Within DFT-r2SCAN, hexagonal Sc<sub>5</sub>Sb<sub>3</sub>S (#193) is found to have an isochoric heat capacity (50 K) of 59.4 J/(mol K), an isochoric heat capacity (100 K) of 138.6 J/(mol K), an isochoric heat capacity (200 K) of 195.3 J/(mol K), an isochoric heat capacity (298 K) of 210.6 J/(mol K), an isochoric heat capacity (600 K) of 220.5 J/(mol K) and an isochoric heat capacity (1000 K) of 223.2 J/(mol K).